DFT results

Crystal	Symmetry	Case	Theory	Remark	Result
La2GeBr2	R-3m, no. 166	-	optB88-vdW	-	lowest optical phonon at the zone centre (negative if imaginary) 66.22 cm⁻¹
monoclinic HfO2	P21/c	In on Hf's site next to Mg on Hf's site	HSE06	the host may rearrange around In_Hf–Mg_Hf(+1); the host may rearrange around Mg_Hf(+1)	binding energy (positive if they attract) (In_Hf(0) + Mg_Hf(+1) → In_Hf–Mg_Hf(+1)) 0.78 eV